* Al1 Cu2 Ir1 [#216]: MS-PBEl cell volume V (Z = 4) 203.3 Å³, volume per atom 12.70 Å³